With r2SCAN with hybrid band edges, we obtain for a-Ta<sub>0.5</sub>Y<sub>0.5</sub>O<sub>1.22</sub>N<sub>0.52</sub> deposited on GaN (remark: a learned potential made the glass) a ΔE<sub>v</sub> (barrier for holes) of 0.08 eV.

With r2SCAN with HSE06 band edges, we obtain for the Co<sub>3</sub>Ba/a-ZrO<sub>2</sub> interface (remark: a learned potential made the glass; doubtful) a p-type barrier height of 4.329 eV.

Calculations on Ni on amorphous HfSiO4 with r2SCAN with HSE06 band edges (remark: a learned potential made the glass; doubtful) yield a p-type barrier height of 4.324 eV.

With r2SCAN with hybrid band edges, we obtain for amorphous Hf0.8Ga0.2O1.9 on GaN (remark: a learned potential made the glass) a ΔE<sub>v</sub> (barrier for holes) of 0.992 eV.

With r2SCAN with hybrid band edges, we obtain for a-Y<sub>0.6</sub>Mg<sub>0.4</sub>O<sub>0.79</sub>N<sub>0.34</sub> deposited on 4H-SiC (remark: a learned potential made the glass) a ΔE<sub>v</sub> (barrier for holes) of 0.844 eV.

Calculations on the crystalline Hf<sub>3</sub>TaN<sub>4</sub>/a-HfO<sub>2</sub> interface, with 4.5 interfacial O atoms per nm² with r2SCAN with HSE06 band edges (remark: a learned potential made the glass; doubtful) yield a p-type barrier height of 3.948 eV.

With r2SCAN with HSE06 band edges, we obtain for the crystalline TaTi/a-HfO<sub>2</sub> interface (remark: a learned potential made the glass; doubtful) a p-type barrier height of 4.337 eV.

With r2SCAN with hybrid band edges, we obtain for a-Sr<sub>0.7</sub>Sc<sub>0.3</sub>O<sub>1.15</sub> deposited on GaN (remark: a learned potential made the glass) a ΔE<sub>v</sub> (barrier for holes) of 0.034 eV.

Calculations on a-Ta<sub>0.8</sub>Nd<sub>0.2</sub>O<sub>2.3</sub> deposited on GaN with r2SCAN with hybrid band edges (remark: a learned potential made the glass; 4f levels left out) yield a ΔE<sub>v</sub> (barrier for holes) of 0.956 eV.

With r2SCAN with HSE06 band edges, we obtain for the crystalline IrRu/a-Al<sub>2</sub>O<sub>3</sub> interface, with 2 interfacial O atoms per nm² (remark: a learned potential made the glass; doubtful) a p-type barrier height of 3.131 eV.

Calculations on the Ir<sub>3</sub>Zr/a-Al<sub>2</sub>O<sub>3</sub> interface with r2SCAN with HSE06 band edges (remark: a learned potential made the glass; doubtful) yield a p-type barrier height of 4.02 eV.

With r2SCAN with HSE06 band edges, we obtain for the Al<sub>3</sub>Pd/a-Al<sub>2</sub>O<sub>3</sub> interface (remark: a learned potential made the glass; doubtful) a p-type barrier height of 4.737 eV.

Calculations on the Cr<sub>3</sub>Mo/a-ZrO<sub>2</sub> interface with r2SCAN with HSE06 band edges (remark: a learned potential made the glass; doubtful) yield a p-type barrier height of 3.827 eV.

Calculations on the MnSb/a-Al<sub>2</sub>O<sub>3</sub> interface with r2SCAN with HSE06 band edges (remark: a learned potential made the glass; doubtful) yield a p-type barrier height of 3.558 eV.

With r2SCAN with HSE06 band edges, we obtain for the largely disordered CdPt/a-HfO<sub>2</sub> interface, with 4.5 interfacial O atoms per nm² (remark: a learned potential made the glass; doubtful) a p-type barrier height of 2.483 eV.

With r2SCAN with HSE06 band edges, we obtain for ZnZr on amorphous Al2O3 (remark: a learned potential made the glass; doubtful) a p-type barrier height of 4.601 eV.

With r2SCAN+rVV10 with HSE06 band edges, we obtain for orthorhombic CaAg (001) deposited on orthorhombic Bi<sub>2</sub>SiO<sub>5</sub> (100) (remark: this method failed a lab check: a barrier's change between two metals on one substrate) a p-type barrier height of 3.13 eV.

Calculations on the crystalline WYN<sub>2</sub>/a-ZrO<sub>2</sub> interface, with 4.5 interfacial O atoms per nm² with r2SCAN with HSE06 band edges (remark: a learned potential made the glass; doubtful) yield a p-type barrier height of 4.021 eV.

Calculations on the crystalline AlTa/a-ZrO<sub>2</sub> interface, with 2 interfacial O atoms per nm² with r2SCAN with HSE06 band edges (remark: a learned potential made the glass; doubtful) yield a p-type barrier height of 3.971 eV.

With r2SCAN with HSE06 band edges, we obtain for the crystalline Re/a-ZrO<sub>2</sub> interface, with 4.5 interfacial O atoms per nm² (remark: a learned potential made the glass; doubtful) a p-type barrier height of 3.389 eV.

Calculations on a-Hf<sub>0.9</sub>Be<sub>0.1</sub>O<sub>1.9</sub> deposited on 4H-SiC with r2SCAN with hybrid band edges (remark: a learned potential made the glass) yield a ΔE<sub>v</sub> (barrier for holes) of 2.16 eV.

With r2SCAN with HSE06 band edges, we obtain for the crystalline Mo<sub>3</sub>TaN<sub>4</sub>/a-ZrO<sub>2</sub> interface, with 4.5 interfacial O atoms per nm² (remark: a learned potential made the glass; doubtful) a p-type barrier height of 3.246 eV.

Calculations on the crystalline TiAlN<sub>2</sub>/a-HfO<sub>2</sub> interface with r2SCAN with HSE06 band edges (remark: a learned potential made the glass; doubtful) yield a p-type barrier height of 4.447 eV.

Calculations on a-Zr<sub>0.8</sub>Al<sub>0.2</sub>O<sub>1.16</sub>N<sub>0.5</sub> deposited on GaN with r2SCAN with hybrid band edges (remark: a learned potential made the glass) yield a ΔE<sub>v</sub> (barrier for holes) of 0.129 eV.